Simulation summary

## tetragonal ordered ScIn0.8Ga0.2 (#123)
r²SCAN results
fractional change in magnetic moment per fractional change in volume: 0.61
bulk modulus B: 73.7 GPa

## monoclinic As3 Ga7 N2 P2 (#8)
SevenNet-0 (machine-learned potential) results
formation energy: -0.22 eV per atom